Computed values

## VNaCs2O4 [P2_1/m, No. 11]
r²SCAN results
mean phonon frequency (Cs): 65 cm-1
mean phonon frequency (Na): 200 cm-1
mean phonon frequency (V): 415 cm-1
mean phonon frequency (O): 383 cm-1

## Al2Cu2SeS3 [C2, No. 5]
r²SCAN results
mean phonon frequency (Cu): 114 cm-1
mean phonon frequency (Al): 323 cm-1
mean phonon frequency (Se): 166 cm-1
mean phonon frequency (S): 280 cm-1

## Ge3Si2O25P6 [P-31c, No. 163]
r²SCAN results
mean phonon frequency (Ge): 287 cm-1
mean phonon frequency (Si): 612 cm-1
mean phonon frequency (P): 665 cm-1
mean phonon frequency (O): 550 cm-1

## ZnMg31O32 [Pm-3m, No. 221]
r²SCAN results
mean phonon frequency (Mg): 352 cm-1
mean phonon frequency (Zn): 185 cm-1
mean phonon frequency (O): 449 cm-1

## Ba2Ru3O8 [C2/m]
r²SCAN results
mean phonon frequency (Ba): 104 cm-1
mean phonon frequency (Ru): 241 cm-1
mean phonon frequency (O): 417 cm-1

## NaPr2IrO6 [P21/c]
r²SCAN results
mean phonon frequency (Na): 266 cm-1
mean phonon frequency (Pr): 129 cm-1
mean phonon frequency (Ir): 194 cm-1
mean phonon frequency (O): 409 cm-1

## C9H6N12S4Zn4 [R3m, No. 160]
r2SCAN+rVV10 results
mean phonon frequency (Zn): 179 cm-1
mean phonon frequency (C): 855 cm-1
mean phonon frequency (N): 698 cm-1
mean phonon frequency (H): 1663 cm-1
mean phonon frequency (S): 242 cm-1

## skutterudite Ru4CeP12
r²SCAN results
mean phonon frequency: 291 cm-1
Debye temperature of the mean phonon frequency: 559 K
widest phonon gap: 18 cm-1
zero point energy: 54.2 meV/atom
isochoric specific heat at 298 K: 0.388 J/(g K)

## tetragonal yttrium digermanate
r²SCAN results
mean phonon frequency (Y): 193 cm-1
mean phonon frequency (Ge): 302 cm-1
mean phonon frequency (O): 453 cm-1

## Hf3O3N2 [Cm, No. 8]
r²SCAN results
mean phonon frequency (Hf): 165 cm-1
mean phonon frequency (O): 438 cm-1
mean phonon frequency (N): 563 cm-1

## Pa4MgO10 [I4/m, No. 87]
r²SCAN results
mean phonon frequency: 288 cm-1
Debye temperature of the mean phonon frequency: 553 K
widest phonon gap: 0 cm-1
zero point energy: 53.6 meV/atom
isochoric specific heat at 298 K: 0.281 J/(g K)

## BaAgSeF [P4/nmm]
r²SCAN results
mean phonon frequency (Ag): 66 cm-1
mean phonon frequency (Ba): 97 cm-1
mean phonon frequency (Se): 122 cm-1
mean phonon frequency (F): 223 cm-1

## B1 calcium polonide
r2SCAN+rVV10 results
mean phonon frequency (Ca): 151 cm-1
mean phonon frequency (Po): 68 cm-1

## Na6S2O8ClF [Fm-3m, No. 225]
r²SCAN results
mean phonon frequency (Na): 193 cm-1
mean phonon frequency (S): 684 cm-1
mean phonon frequency (Cl): 138 cm-1
mean phonon frequency (O): 493 cm-1
mean phonon frequency (F): 296 cm-1

## Ba8V7O22 [C2/m]
r2SCAN+U results
mean phonon frequency (Ba): 98 cm-1
mean phonon frequency (V): 350 cm-1
mean phonon frequency (O): 382 cm-1

## Ru4YLaP4 [P4/mmm, No. 123]
r²SCAN results
mean phonon frequency (La): 93 cm-1
mean phonon frequency (Y): 135 cm-1
mean phonon frequency (Ru): 195 cm-1
mean phonon frequency (P): 320 cm-1

## TiInF6 [P-1, No. 2]
r2SCAN+U results
mean phonon frequency (In): 181 cm-1
mean phonon frequency (Ti): 320 cm-1
mean phonon frequency (F): 280 cm-1

## ZnGaAlSe4 [I-4]
r²SCAN results
mean phonon frequency (Zn): 143 cm-1
mean phonon frequency (Ga): 178 cm-1
mean phonon frequency (Al): 313 cm-1
mean phonon frequency (Se): 153 cm-1

## potassium aurate(III) [Pmmm, No. 47]
r²SCAN results
mean phonon frequency (K): 138 cm-1
mean phonon frequency (Au): 148 cm-1
mean phonon frequency (O): 431 cm-1

## CoNi3F8 [C222, No. 21]
r2SCAN+U results
mean phonon frequency (Ni): 228 cm-1
mean phonon frequency (Co): 221 cm-1
mean phonon frequency (F): 312 cm-1

## Mn2MgF6 [P4_2/mnm, No. 136]
r2SCAN+U results
mean phonon frequency (Mg): 339 cm-1
mean phonon frequency (Mn): 203 cm-1
mean phonon frequency (F): 278 cm-1

## Ba4PdTi2O10 [Cmce]
r²SCAN results
mean phonon frequency (Ba): 99 cm-1
mean phonon frequency (Pd): 261 cm-1
mean phonon frequency (Ti): 329 cm-1
mean phonon frequency (O): 385 cm-1

## IrBr3 [C2/m]
r2SCAN+rVV10 results
mean phonon frequency (Ir): 150 cm-1
mean phonon frequency (Br): 148 cm-1

## KYGeS4 [P21]
r2SCAN+rVV10 results
mean phonon frequency (K): 99 cm-1
mean phonon frequency (Y): 138 cm-1
mean phonon frequency (Ge): 217 cm-1
mean phonon frequency (S): 236 cm-1